DFT results

r²SCAN+rVV10 predicts that amorphous indium-germanium-selenium (13 at.% In, 25 at.% Ge and 62 at.% Se) (remark: a learned potential made the glass; this method failed its lab check; its conductivities tend to be low) has a k$_{AF}$ (T = 100 K) of 0.155 W/m·K, a k$_{AF}$ (T = 150 K) of 0.167 W/m·K, a k$_{AF}$ (T = 200 K) of 0.172 W/m·K, a k$_{AF}$ (T = 250 K) of 0.174 W/m·K, a k$_{AF}$ (T = 400 K) of 0.177 W/m·K and a k$_{AF}$ (T = 500 K) of 0.178 W/m·K. r²SCAN+rVV10 predicts that a-SiC$_{1.778}$ (density 2.043 g/cm³) (remark: a learned potential made the glass; this method failed its lab check; its conductivities tend to be low) has a k$_{AF}$ (T = 600 K) of 1.02 W/m·K. r²SCAN+rVV10 gives a-In-Zn-W-O (cation ratio In:Zn:W = 55:26:19) (remark: a learned potential made the glass; this method failed its lab check; its conductivities tend to be low) a k$_{AF}$ (T = 600 K) of 0.778 W/m·K. r²SCAN+rVV10 gives a-Si-Ba-Ti-O (cation ratio Si:Ba:Ti = 50:33:17) (remark: a learned potential made the glass; this method failed its lab check; its conductivities tend to be low) a k$_{AF}$ (T = 100 K) of 0.329 W/m·K, a k$_{AF}$ (T = 150 K) of 0.423 W/m·K, a k$_{AF}$ (T = 200 K) of 0.487 W/m·K, a k$_{AF}$ (T = 250 K) of 0.533 W/m·K, a k$_{AF}$ (T = 400 K) of 0.615 W/m·K and a k$_{AF}$ (T = 500 K) of 0.645 W/m·K. r²SCAN+rVV10 gives amorphous Ba/Hf-doped La$_{2}$O$_{3}$ (18 cation % Ba and 6 cation % Hf) (remark: a learned potential made the glass; this method failed its lab check; its conductivities tend to be low) a k$_{AF}$ (T = 600 K) of 0.737 W/m·K. r²SCAN+rVV10 gives amorphous C61H39 at 1.629 g/cm³ (remark: a learned potential made the glass; this method failed its lab check; its conductivities tend to be low) a k$_{AF}$ (T = 600 K) of 1.21 W/m·K. r²SCAN+rVV10 gives a-In-W-Al-Si-O (cation ratio In:W:Al:Si = 56:17:15:12) (remark: a learned potential made the glass; this method failed its lab check; its conductivities tend to be low) a k$_{AF}$ (T = 100 K) of 0.357 W/m·K, a k$_{AF}$ (T = 150 K) of 0.462 W/m·K, a k$_{AF}$ (T = 200 K) of 0.533 W/m·K, a k$_{AF}$ (T = 250 K) of 0.582 W/m·K, a k$_{AF}$ (T = 400 K) of 0.664 W/m·K and a k$_{AF}$ (T = 500 K) of 0.691 W/m·K. r²SCAN+rVV10 gives amorphous C56H44 at 2.476 g/cm³ (remark: a learned potential made the glass; the glass is under strong stress; this method failed its lab check; its conductivities tend to be low) a k$_{AF}$ (T = 100 K) of 0.395 W/m·K, a k$_{AF}$ (T = 150 K) of 0.710 W/m·K, a k$_{AF}$ (T = 200 K) of 1.01 W/m·K, a k$_{AF}$ (T = 250 K) of 1.28 W/m·K, a k$_{AF}$ (T = 400 K) of 1.89 W/m·K and a k$_{AF}$ (T = 500 K) of 2.15 W/m·K. r²SCAN+rVV10 gives a-Hf-Ta-Si-O (cation ratio Hf:Ta:Si = 36:33:31) (remark: a learned potential made the glass; this method failed its lab check; its conductivities tend to be low) a k$_{AF}$ (T = 100 K) of 0.330 W/m·K, a k$_{AF}$ (T = 150 K) of 0.438 W/m·K, a k$_{AF}$ (T = 200 K) of 0.516 W/m·K, a k$_{AF}$ (T = 250 K) of 0.574 W/m·K, a k$_{AF}$ (T = 400 K) of 0.679 W/m·K and a k$_{AF}$ (T = 500 K) of 0.716 W/m·K. r²SCAN+rVV10 gives a-Si-Ba-O (cation ratio Si:Ba = 67:33) (remark: a learned potential made the glass; this method failed its lab check; its conductivities tend to be low) a k$_{AF}$ (T = 100 K) of 0.312 W/m·K, a k$_{AF}$ (T = 150 K) of 0.401 W/m·K, a k$_{AF}$ (T = 200 K) of 0.464 W/m·K, a k$_{AF}$ (T = 250 K) of 0.510 W/m·K, a k$_{AF}$ (T = 400 K) of 0.597 W/m·K and a k$_{AF}$ (T = 500 K) of 0.629 W/m·K. r²SCAN+rVV10 gives amorphous Al80Si20 oxide (remark: a learned potential made the glass; this method failed its lab check; its conductivities tend to be low) a k$_{AF}$ (T = 100 K) of 0.525 W/m·K, a k$_{AF}$ (T = 150 K) of 0.822 W/m·K, a k$_{AF}$ (T = 200 K) of 1.05 W/m·K, a k$_{AF}$ (T = 250 K) of 1.22 W/m·K, a k$_{AF}$ (T = 400 K) of 1.51 W/m·K and a k$_{AF}$ (T = 500 K) of 1.60 W/m·K. r²SCAN+rVV10 gives amorphous indium-germanium-selenium (6 at.% In, 23 at.% Ge and 71 at.% Se) (remark: a learned potential made the glass; this method failed its lab check; its conductivities tend to be low) a k$_{AF}$ (T = 600 K) of 0.142 W/m·K. r²SCAN+rVV10 gives a-Si-La-B-O (cation ratio Si:La:B = 51:34:15) (remark: a learned potential made the glass; this method failed its lab check; its conductivities tend to be low) a k$_{AF}$ (T = 600 K) of 0.724 W/m·K. r²SCAN+rVV10 predicts that amorphous Si81Al12Y7 oxynitride with 66% N (remark: a learned potential made the glass; this method failed its lab check; its conductivities tend to be low) has a k$_{AF}$ (T = 100 K) of 0.438 W/m·K, a k$_{AF}$ (T = 150 K) of 0.697 W/m·K, a k$_{AF}$ (T = 200 K) of 0.893 W/m·K, a k$_{AF}$ (T = 250 K) of 1.04 W/m·K, a k$_{AF}$ (T = 400 K) of 1.30 W/m·K and a k$_{AF}$ (T = 500 K) of 1.39 W/m·K. r²SCAN+rVV10 gives a-(Ge$_{0.4}$Zr$_{0.4}$Hf$_{0.2}$)O$_{2}$ (remark: a learned potential made the glass; this method failed its lab check; its conductivities tend to be low) a k$_{AF}$ (T = 100 K) of 0.415 W/m·K, a k$_{AF}$ (T = 150 K) of 0.571 W/m·K, a k$_{AF}$ (T = 200 K) of 0.680 W/m·K, a k$_{AF}$ (T = 250 K) of 0.759 W/m·K, a k$_{AF}$ (T = 400 K) of 0.888 W/m·K and a k$_{AF}$ (T = 500 K) of 0.929 W/m·K. r²SCAN+rVV10 predicts that a-IGTO (Ga:In:Sn = 36:33:31) (remark: a learned potential made the glass; this method failed its lab check; its conductivities tend to be low) has a k$_{AF}$ (T = 600 K) of 0.914 W/m·K.